Computed values

- lanthanum nickel gallium silicide LaNi2GaSi (P4/nmm): DFT (r2SCAN) unscreened intraband plasma energy 4.44 eV, smallest eigenvalue of the unscreened plasma frequency tensor 3.29 eV, lowest plasmon excitation energy 14.41 eV, LSPR quality factor −ε′/ε″ (λ = 633 nm) 0.25, fraction of incident sunlight absorbed by an opaque specimen 40 %, visible light transmittance of a 10 nm film 33 %
- sodium bismuth selenide NaBiSe2 (R-3m), (10-14) face: the study of adsorption in HSE06 (starting from r2SCAN+rVV10's structures) energy of adsorption of CO from the Heyd–Scuseria–Ernzerhof (HSE06) functional -0.14 eV
- Ga8As7N (F-43m), inner-shell 2p electrons of Ga atoms, reference: gallium, in space group 64: DFT (r2SCAN) Fermi-level-referenced binding energy (BE) 1116.77 eV, chemical shift of the core level 0.37 eV, core-level shift in the initial-state approximation -0.24 eV, core-level shift due to final-state effects 0.62 eV
- C11H17CdCl2N3 (P-1): r2SCAN+rVV10 electron DOS mass mde 8.9 mₑ, effective density of states in the conduction band at 300 K 6.7e+20 cm^-3, splitting between the lowest and second-lowest conduction bands 0.21 eV, hole effective mass 13 mₑ, DOS effective mass m*_DOS (holes) 7.5 mₑ, valence band effective density of states Nv at 300 K 5.1e+20 cm^-3
- Li4Mg4Pt2Au2In3Al (Cmm2): DFT (r2SCAN) formation energy -0.62 eV/atom
- Nb2Mo3N5 (P-6m2), C substituting for N (site 3 of 3), 1 in 20: DFT (r2SCAN) ΔE_sub -0.15 eV
- Ti5P3O (P63/mcm): DFT (r2SCAN) ratio of absorption cross-section to particle volume for a small sphere suspended in water at wavelengths of 400 to 700 nm 19 μm²/μm³, ratio of absorption cross-section to particle volume for a small sphere suspended in water at wavelengths of 700 to 1350 nm 4.0 μm²/μm³
- rubidium potassium gold antimonide Rb3K2AuSb2 (R-3m): r2SCAN+rVV10 E_hull 0.0 meV/atom, cohesive energy 2.31 eV/atom, density 4.27 g/cc, SOC-corrected formation energy -0.593 eV/atom
- Fe6RhPt intermetallic (P4/mmm): DFT (r2SCAN) reflectance dip wavelength 390 nm, R at the reflectance dip 52 %
- sodium indium fluoride NaInF4 (P31): DFT (r2SCAN) volume 13.0 Å³ per atom
- Al(111) on BAs(110) (zinc blende structure): r2SCAN+rVV10 (remark: this method failed its lab check) reversible work per unit area to separate the interface into two free surfaces 1.47 J/m2, adhesion energy Wad (capped at twice the metal's surface energy) 1.47 J/m2, contact angle 65 degrees
- BaSrCa2Sb2O (I4mm): r2SCAN and r2SCAN+rVV10 (remark: signs depend on the cell's orientation) purely electronic Pockels coefficient r13 -0.83 pm/V, purely electronic Pockels coefficient r51 -0.95 pm/V, purely electronic Pockels coefficient r33 -0.20 pm/V
- zinc platinum oxide ZnPt3O6 (Cmmm), at a temperature of 600 K: DFT (r2SCAN) 50% quantile of the κL-weighted phonon frequency distribution for a 100 nm grain size 96 1/cm, 90% quantile of the κL-weighted phonon frequency distribution for a 100 nm grain size 392 1/cm
- LaTmO3 (Pnma): hybrid DFT (HSE06) (remark: 4f levels left out) calculated minimum direct band gap 6.45 eV, calculated E_gap with SO coupling 6.42 eV
- Rb2NaInBr6 (I4/m): r2SCAN+rVV10 average Bader charge of Rb 0.87 e, average Bader charge of Na 0.87 e, average Bader charge of In 1.56 e, average Bader charge of Br -0.69 e
- MgAl2O4 spinel: hybrid DFT (HSE06) total magnetic moment per atom 0.00 μ_B/atom
- Mg2Te2O7 (Cm), O-site F, 4b position, fractional coordinates 0.39, 0.19, 0.68: r2SCAN with HSE06 band edges ZPL of the conduction-band-to-defect transition (initial charge state 0) 2.29 eV, reorganization energy for electron capture by the q = 0 defect 1.50 eV, average phonon energy for electron capture in charge state 0 57 meV, lower-bound Huang-Rhys factor for capture of an electron by the defect with charge 0 26.3, classical barrier height Eb for radiationless electron capture at defect charge 0 0.11 eV, photoluminescence peak energy for radiative recombination of a conduction-band electron with the defect in charge state 0 0.80 eV
- lithium vanadium oxide LiV4O10 (P1): r2SCAN+U volume 14.0 Å³ per atom
- nickel germanide Ni2Ge (P-62m): DFT (r2SCAN) total magnetic moment per atom 0.00 μ_B/atom
- KCoInCl6 (C2): r2SCAN+U+rVV10 E_hull 8 meV/atom, density 2.92 g/cc
- R-3 CaPtF6(01-12) on C2/m MnPS3(001): r2SCAN+rVV10 with HSE06 band edges valence band lineup (CaPtF6 measured from MnPS3) -2.63 eV, conduction band lineup (CaPtF6 measured from MnPS3) -0.971 eV
- magnesium vanadium oxide MgV4O8 (Pm): r2SCAN+U calculated slope of the minimum direct gap vs. ln(V/V0) 3.38 eV, d ln M/d ln V 0.07, modulus of hydrostatic compression 116 GPa
- CoNi2Cu intermetallic (P4/mmm): PBEsol+DMFT maximum long-time d-shell magnetic moment in the paramagnetic phase 1.120 μ_B, largest instantaneous d-electron local moment 1.697 μ_B, quasiparticle mass enhancement 1/Z 2.506
- UO2(NO3)2·6H2O (Cmc21): r2SCAN+rVV10 c-axis hole mass mh,c 23 mₑ, hole effective mass along [010] 50 mₑ
- indium neptunium oxide In2NpO6 (P42/mnm): DFT (r2SCAN) modulus of the Np atomic spin moment with SO coupling 0.96 μ_B
- Ga(010)/ML MoTe2: r2SCAN+rVV10 work of separation without relaxation 0.623 J/m2, interfacial spacing 2.724 Å, work function Φ of the contact 4.848 eV, vacuum level change (sheet-covered minus bare surface) -0.686 eV
- zirconium vanadium nickel oxide Zr6VNiO2 (Amm2): hybrid DFT (HSE06) total magnetic moment per atom 0.22 μ_B/atom
- Sr3YMg4 intermetallic (P4/mmm), (101) face, outermost layer Sr, subsurface Sr and, on the other side, outermost layer Mg, subsurface Mg: DFT (r2SCAN) γ_avg 0.71 J/m2, mean direction-averaged surface stress (tensile positive) 0.4 N/m
- CsKAsH (P3m1): BEEF-vdW (remark: doubtful) hole effective mass mh* harmonically averaged over directions 1.609 mₑ
- hafnium tin oxide HfSnO4 (I-4m2): DFT (r2SCAN) vibrational contribution to the free energy at 50 K 68 meV/atom, vibrational contribution to the free energy at 100 K 67 meV/atom, vibrational contribution to the free energy at 200 K 58 meV/atom, vibrational contribution to the free energy at 298 K 41 meV/atom, vibrational contribution to the free energy at 600 K -44 meV/atom, vibrational contribution to the free energy at 1000 K -213 meV/atom
- cesium nickel telluride Cs2NiTe2 (C2/m): DFT-PBEsol hole effective mass mh* harmonically averaged over directions 1.560 mₑ
- BaVO2(AsO4) (P21/c): DFT (r2SCAN) vibrational contribution to the free energy at 50 K 72 meV/atom, vibrational contribution to the free energy at 100 K 69 meV/atom, vibrational contribution to the free energy at 200 K 59 meV/atom, vibrational contribution to the free energy at 298 K 40 meV/atom, vibrational contribution to the free energy at 600 K -50 meV/atom, vibrational contribution to the free energy at 1000 K -224 meV/atom